Simulation summary

half-Heusler TiRhSb in F-43m | r²SCAN | CBM effective mass 0.72 mₑ
Mg2ZnMoO6 in R3 | r²SCAN | CBM effective mass 2.60 mₑ
monoclinic MgGeTl2In2O8 in Cm | GAM (remark: doubtful) | CBM effective mass 1.67 mₑ
monoclinic Y4Te3Se2S2 in C2/m | r2SCAN+rVV10 | CBM effective mass 0.48 mₑ
orthorhombic CsCu2H3 in Cmcm | r²SCAN | CBM effective mass 0.55 mₑ
tetragonal NaCd2GaO4 in I-42m | r2SCAN+rVV10 (remark: doubtful: it relaxed to a cell whose proportions differ from the given one's by over 8%) | CBM effective mass 0.23 mₑ
LiBiMgO4 in Imma | r²SCAN | CBM effective mass 0.41 mₑ
orthorhombic CsGd2CuSeS3 in Cmcm | r2SCAN+rVV10 | CBM effective mass 0.67 mₑ
monoclinic LaY2NpO8 in P2/m | r²SCAN | CBM effective mass 3.20 mₑ
monoclinic ZnTlGaSe2Te2 in C2, in the ZnInGaSe2Te2 lattice | TASK | CBM effective mass 0.22 mₑ
orthorhombic YSF (yttrium fluorosulfide) in Pnma | r²SCAN | CBM effective mass 2.10 mₑ
monoclinic ordered BaHf0.5Zr0.5Sn2O7 in C2 | HSE06 | CBM effective mass 0.44 mₑ
monoclinic Hf3S5Se in Cm | r²SCAN (remark: doubtful) | CBM effective mass 0.59 mₑ
triclinic CuMn2(PO4)3 in P-1 | r2SCAN+U | CBM effective mass 5.20 mₑ
trigonal Rb2LiCoH6 in P-3m1 | r²SCAN | CBM effective mass 1.60 mₑ
tetragonal MgWO4 (magnesium tungstate) in I4_1/amd | r²SCAN | CBM effective mass 1.80 mₑ